tungsten titanium molybdenum sulfide WTiMo2S8 in Imm2, No. 44 by r2SCAN+D3(BJ) -> volume of the unit cell 434.3 Å³, number of formula units Z 2
chalcopyrite zinc tin nitride by r2SCAN+rVV10 -> volume of the unit cell 214.4 Å³, number of formula units Z 4
C3H20N4S10 in Fmm2, No. 42 by rVV10 -> volume of the unit cell (148 atoms) 2035 Å³, volume per atom 13.75 Å³
In3GaAs4 in Pmm2 by rev-vdW-DF2 -> volume of the unit cell 224.1 Å³, number of formula units Z 1
CaAl2HfO6 in R32 by GGA-PBEsol -> volume of the unit cell (hexagonal axes) 293.4 Å³, number of atoms in the cell 30
magnesium cadmium fluoride MgCdF4 in I41/a, No. 88 by r²SCAN -> volume of the unit cell 290.2 Å³, number of formula units Z 4
H4CoO2Cl2 in Immm, No. 71 by PET-OMat-S (machine-learned potential) (remark: doubtful: the cell's symmetry or starting geometry may have kept it from a lower structure) -> volume of the unit cell 245.9 Å³, number of atoms in the cell 18
AlBNP in Pmm2, No. 25 by HSE -> volume of the unit cell 44.18 Å³, number of formula units Z 1